Calculated properties

We ran r2SCAN+rVV10, harmonic, at constant volume on orthorhombic LaMg$_3$Ir (space group Pnma) and found that its harmonic vibrational heat capacity at 298 K calculated with r2SCAN is 117.0 J/(mol K).
When cubic Sc$_{12}$Cu$_6$Ag (space group Im-3) is calculated with r²SCAN, the distance to the convex hull is 52 meV/atom, the cohesive energy per atom is 4.09 eV/atom, the N(E$_F$) is 0.86 per eV per atom, the band value of the electronic specific heat coefficient is 38.6 mJ/(mol K²) and the theoretical density is 4.55 g/cm3.
We ran r²SCAN on hexagonal Hf$_3$PdAu$_2$Al$_3$ (space group P-62m) and found that its distance to the convex hull is 0.0 meV/atom, its cohesive energy per atom is 5.26 eV/atom, its N(E$_F$) is 0.27 per eV per atom, its band value of the electronic specific heat coefficient is 5.85 mJ/(mol K²), its theoretical density is 11.56 g/cm3 and its ΔH$_f$ (incl. SOC) is -0.756 eV/atom.
When tetragonal SrRhPF (space group P4/nmm) is calculated with r²SCAN, the distance to the convex hull is 7 meV/atom, the cohesive energy per atom is 5.15 eV/atom, the N(E$_F$) is 0.31 per eV per atom, the band value of the electronic specific heat coefficient is 2.88 mJ/(mol K²) and the theoretical density is 5.70 g/cm3.
When orthorhombic Fe$_3$Al$_2$ (space group Fdd2) ((010) in-plane biaxial strain of -1.6%) is calculated with PBEsol+DMFT, the Sommerfeld constant is 51.65 mJ/(mol K²).
We ran r²SCAN on rhombohedral CaPd$_4$Zn$_2$Al (space group R-3m) and found that its distance to the convex hull is 62 meV/atom, its cohesive energy per atom is 3.80 eV/atom, its N(E$_F$) is 0.42 per eV per atom, its band value of the electronic specific heat coefficient is 7.92 mJ/(mol K²) and its theoretical density is 7.85 g/cm3.
When La4PdCu (space group P4/mcc) is calculated with r²SCAN, the distance to the convex hull is 59 meV/atom, the cohesive energy per atom is 4.25 eV/atom, the N(E$_F$) is 0.88 per eV per atom, the band value of the electronic specific heat coefficient is 12.42 mJ/(mol K²) and the theoretical density is 6.90 g/cm3.
We ran a learned potential, harmonic, at constant volume, without any electrons' part, on a structure that the potential relaxed and DFT didn't on hexagonal Ti$_6$Sn$_5$ and found that its harmonic heat capacity at 298 K by a learned potential is 257 J/(mol K).
When tetragonal Nb$_3$Au (space group P4/mmm) is calculated with r²SCAN, the minimum optical phonon frequency ω$_{min}$ at the Γ point (imaginary modes negative) is 112.3 cm⁻¹, the mean linear expansion coefficient α at 300 K is 8.231 ppm/K, the Grüneisen γ(300 K) is 1.981, the C$_p$(300 K) is 99.20 J/(mol K) and the absolute entropy at 298.15 K is 151.12 J/(mol K).
When trigonal Sr$_3$Ni$_2$PuO$_9$ (space group P-3m1) is calculated with r2SCAN+U, the distance to the convex hull is 28 meV/atom, the N(E$_F$) is 0.14 per eV per atom, the band value of the electronic specific heat coefficient is 4.8 mJ/(mol K²), the theoretical density is 6.70 g/cm3 and the ΔH$_f$ (incl. SOC) is -2.489 eV/atom.
When the (100) surface of Ni2AuCu (space group I-4m2) (3.7 Å film) is calculated with PBEsol+DMFT, the Sommerfeld constant is 95.88 mJ/(mol K²).
When rhombohedral BaCa$_2$LaIn$_4$ (space group R-3m) is calculated with r²SCAN, the distance to the convex hull is 38 meV/atom, the cohesive energy per atom is 3.03 eV/atom, the N(E$_F$) is 0.57 per eV per atom, the band value of the electronic specific heat coefficient is 10.80 mJ/(mol K²) and the theoretical density is 5.35 g/cm3.